DFT results

Ti₈C₅(0001) (R-3m) covered by MoTe₂(001) (P2₁/m)
functional: r²SCAN+rVV10
work of separation per unit area: 2.19 J/m²
shortest interatomic distance across the interface: 2.71 angstrom
ΔΦ (MoTe₂ relative to Ti₈C₅): 0.03 eV

P63mc BeO(10-10) on P63mc AlN(10-10)
functional: r²SCAN+rVV10
work of separation per unit area: 1.25 J/m²
shortest interatomic distance across the interface: 1.69 angstrom
interface dipole Δ: -0.204 eV